Calculated properties

BeCd<sub>3</sub>S<sub>2</sub>Se<sub>2</sub> (space group P3m1) | revPBE | cell volume 202.6 Å³ | number of atoms in the cell 8
ordered Mg<sub>0.25</sub>Zn<sub>0.75</sub>O (space group R-3m) | PET-OMat-S (machine-learned potential) | volume of the unit cell (hexagonal axes) 241.8 Å³ | number of atoms in the cell 24
In<sub>2</sub>Ga<sub>4</sub>AlP<sub>7</sub> (space group R3m) | PBEsol | unit-cell volume (hexagonal axes, Z = 3) 907.3 Å³
Na<sub>2</sub>LiPS<sub>4</sub> (space group I-42m) | HSE06 | unit-cell volume (16 atoms) 320.0 Å³
C<sub>2</sub>H<sub>5</sub>N<sub>3</sub>O<sub>3</sub> (space group Cc) | rVV10 | unit cell volume (52 atoms) 429.7 Å³
TaMo<sub>3</sub>Ni<sub>2</sub>Co<sub>2</sub> (space group Fmm2) | HSE06 | cell volume (Z = 4) 413.2 Å³ | volume per atom 12.91 Å³
Y3Zr2TiN6 (space group C2/m) | PET-OMAD-S (machine-learned potential) | unit cell volume (24 atoms) 297.0 Å³
Nd<sub>2</sub>Fe<sub>2</sub>O<sub>3</sub>Se<sub>2</sub> (space group I4/mmm) | PET-OMat-S (machine-learned potential) | unit cell volume 316.1 Å³ | number of formula units Z 2 | volume per atom 17.56 Å³